Calculations on InAlS3 (R32) with r2SCAN+D3(BJ) yield a cell volume V (hexagonal axes, 30 atoms) of 583.1 Å³.

With r²SCAN, we obtain for intermetallic Hf$_{4}$ZrTi$_{3}$ (Pmm2, No. 25) a unit cell volume of 164.6 Å³, a number of formula units Z of 1 and a volume per atom of 20.57 Å³.

With LDA, we obtain for CO$_{2}$ (Fm-3m, No. 225) a unit-cell volume of 83.81 Å³ and a number of formula units Z of 4.

Calculations on NaCa$_{2}$SbO (P4/mmm, No. 123) with r²SCAN yield a volume of the conventional unit cell (Z = 1) of 106.3 Å³.

With r2SCAN+D4, we obtain for La$_{6}$SiTe$_{5}$ (P-3m1, No. 164) a cell volume of 401.5 Å³ and a number of formula units Z of 1.

Calculations on MgAl2SiC3 (Pnma) with r²SCAN yield a unit cell volume of 306.9 Å³ and a number of atoms in the cell of 28.

With MACE-MPA-0 (machine-learned potential), we obtain for Hf$_{3}$TaN$_{4}$ (hafnium tantalum nitride) (P4/mmm, No. 123) a unit cell volume of 91.78 Å³ and a number of atoms in the cell of 8.

Calculations on FeNbF$_{6}$ (iron niobium fluoride) (P-1, No. 2) with r2SCAN+U yield a unit cell volume (8 atoms) of 114.3 Å³ and a volume per atom of 14.29 Å³.

Calculations on Al$_{6}$GaN$_{3}$As$_{4}$ (R3m, No. 160) with SevenNet-l3i5 (machine-learned potential) yield a unit cell volume (hexagonal axes) of 721.2 Å³, a number of formula units Z of 3 and a volume per atom of 17.17 Å³.

Calculations on SrCaMnSb$_{2}$ (strontium calcium manganese antimonide) (Pna2$_{1}$, No. 33) with r²SCAN yield a volume of the unit cell of 611.2 Å³ and a number of formula units Z of 4.

With B1WC, we obtain for Mg$_{3}$ZnSe$_{2}$Te$_{2}$ (R3m, No. 160) a unit-cell volume (hexagonal axes) of 672.8 Å³ and a number of formula units Z of 3.

With GFN1-xTB (tight binding), we obtain for ZrMoS$_{4}$ (zirconium molybdenum sulfide) (Pmmn, No. 59) (remark: doubtful: it relaxed to a cell whose proportions differ from the given one's by over 8%) a conventional cell volume of 233.8 Å³ and a number of formula units Z of 2.

Calculations on Cs$_{5}$F$_{4}$Br (C2/m, No. 12) with PBEsol yield a conventional cell volume of 622.0 Å³ and a number of atoms in the cell of 20.

With r²SCAN, we obtain for BiGaSO$_{6}$ (P312, No. 149) a cell volume V of 101.7 Å³, a number of formula units Z of 1 and a volume per atom of 11.30 Å³.

With r²SCAN, we obtain for HfSn$_{2}$O$_{6}$ (hafnium tin oxide) (Pnnm, No. 58) a cell volume of 220.7 Å³ and a number of atoms in the cell of 18.

Calculations on TaNbO4 (C2/m) with r²SCAN yield a unit cell volume (24 atoms) of 277.9 Å³.